First-principles data

DFT-r2SCAN run on Nb3AsS3 (space group P63/m, hexagonal) finished: Nb-4d N(EF) per eV per Nb atom = 0.55, As-4s N(EF) per eV per As atom = 0.003, As-4p N(EF) per eV per As atom = 0.14, S-3p N(EF) per eV per S atom = 0.12
DFT-r2SCAN run on Ca-La-Au compound Ca3La2Au4 (space group P21/c, monoclinic) finished: Ca-3d N(EF) per eV per Ca atom = 0.42, La-5d N(EF) per eV per La atom = 1.42, La-4f N(EF) per eV per La atom = 0.13, Au-5d N(EF) per eV per Au atom = 0.050